Simulation summary

Task: estimate the r²SCAN result for AgBe2AlTe4 (I-42m) (temperature: 900, carriers: electrons, doping: 19).
Answer: n-type power factor anisotropy at 900 K (AMSET, best-axis peak over worst-axis value at the same doping) 1.3, peak n-type ZT at 900 K with an assumed lattice thermal conductivity 1.06, deformation potential constant E1 for electrons 0.5 eV and electronic relative permittivity εel provided to AMSET 7.4